Meep, on r2SCAN+U with the gap of HSE06 gives orthorhombic vanadium monoxide (Pmmn) a WGP extinction ratio at 365 nm of 0.4 dB and a 365 nm transmittance as a wire-grid polarizer of 96 %.

Meep, on r2SCAN gives hexagonal Sc5Sb3 (P6_3/mcm) a WGP extinction ratio at 365 nm of 29.1 dB and a 365 nm transmittance as a wire-grid polarizer of 65 %.

Meep, on PBEsol gives NaCl-type scandium bismuthide (gap: HSE06, wavelength: 365, period: 100, width: 30, height: 150) a WGP extinction ratio at 365 nm of 31.1 dB and a 365 nm transmittance as a wire-grid polarizer of 67 %.